Calculated properties

compound; space group; functional; upper-to-lower edge frequency ratio of the lowest phonon band gap (machine-learning potential, 1 if no gap); ZPE (MLIP) [meV per atom]; harmonic lattice entropy at 298 K from ML force field phonons [J/(mol K)]; measured
Ge5Te3; Cmcm; PET-MAD, harmonic, on a structure that the potential relaxed and DFT didn't; 1; 27.0; 323.2; -
As2Se3 (arsenic selenide); C2/m, #12; a learned potential, harmonic, on a structure that the potential relaxed and DFT didn't; 1; 25.3; 196.0; As2Se3 (monoclinic, P21/c): standard entropy = 194.6 J/(mol K) (298.15 K)
Na-Tc-Pb compound Na2TcPb; P-6m2, #187; PET-OMat, harmonic, on a structure that the potential relaxed and DFT didn't; 1.04; 20.4; 182.0; -
Sc-Ti-Pt compound ScTiPt2; P21/m, #11; PET-MAD, harmonic, on a structure that the potential relaxed and DFT didn't; 1.09; 28.6; 144.0; -
SrMn(CO3)2; P-31c, #163; a learned potential, harmonic, on a structure that the potential relaxed and DFT didn't; 1.15; 100.3; 193; -
CaSO4 (calcium sulphate); Pmn21, #31; a learned potential, harmonic, on a structure that the potential relaxed and DFT didn't; 1.14; 92.1; 113.4; CaSO4 (Cmcm): standard entropy = 106.7 J/(mol K) (298 K, insoluble form)
aluminum carbide (AlC); R-3m, #166; PET-MAD, harmonic, on a structure that the potential relaxed and DFT didn't; 1.06; 92.1; 25.2; -
strontium tin oxide (SrSnO2); Pbca, #61; PET-MAD, harmonic, on a structure that the potential relaxed and DFT didn't; 1.03; 47.3; 114.8; -